Simulation summary

* V3W3B8 (Pmm2): r2SCAN electrons per atom (filled shells, V 3d) 3.9, band centre from the Fermi level (filled shells, V 3d) -3.08 eV, electrons per atom (filled shells, W 5d) 4.9, band centre from the Fermi level (filled shells, W 5d) -4.34 eV, electrons per atom (filled shells, B 2p) 2.6, band centre from the Fermi level (filled shells, B 2p) -6.06 eV
* HgMn3STe3 (Amm2), fixed HgZn3STe3 cell: r2SCAN mean distance to the nearest neighbour 2.531 Å, mean distance from the Mn site to its 4 nearest neighbours 2.615 Å
* SrLaMgTaO6 (Pc), Ca on La's site, in the growth that favours it most: r2SCAN with HSE06 band edges formation energy with Fermi level at valence band top (charge -1) 2.55 eV
* Ca2In (I4/mmm): HSE06 (remark: doubtful: it includes the strain energy of another functional's geometry) formation energy -0.34 eV per atom
* C5H5BF4KNO (Pbcm): r2SCAN+rVV10 field gradient Vzz (N) -8.53 ×10²¹ V/m², field gradient's asymmetry (N) 0.24, quadrupole coupling size (N) 4.21 MHz, highest NQR line (N) 3.42 MHz
* SrLaY2S4 (P2/m): r2SCAN permittivity at 633 nm (ε1) -2.8, permittivity at 633 nm (ε2) 2.2
* Si0.72Ca0.17Y0.11Ox glass: r2SCAN+rVV10 (remark: a learned potential made the glass) harmonic heat capacity (500 K) 0.861 J/(g K), harmonic heat capacity (600 K) 0.910 J/(g K)
* Rb2VF4 (I4/mmm): PBEsol elastic Debye temperature 298.5 K
* Sr2Zn2O2SeS (P3m1), point defect H_{i}, under the most favorable growth conditions for the defect: r2SCAN with HSE06 band edges formation energy with Fermi level at valence band top (charge +1) -0.54 eV, formation energy with Fermi level at valence band top (charge -1) 4.06 eV
* CaSb6S8I4 (P-1): r2SCAN+rVV10 field gradient Vzz (Ca) -2.16 ×10²¹ V/m², field gradient's asymmetry (Ca) 0.16, quadrupole coupling size (Ca) 2.13 MHz, highest NQR line (Ca) 0.454 MHz
* CsLiAl3SbTe4 (Pmm2): optB86b-vdW density 4.38 g/cm³, energy above competing phases 31 meV/atom
* tetragonal PbTiO3: BLYP (remark: it relaxed far from the starting structure) formation energy -2.44 eV per atom [observed: formation enthalpy -286.5 kcal/mol (distorted CaTiO3 type, 298 K)]